compound  space group  case  functional  ΔM_tot per vacancy [μB]
TlAg₃Al₄O₁₂  Im-3  neutral vacant O site  DFT-r2SCAN  0.00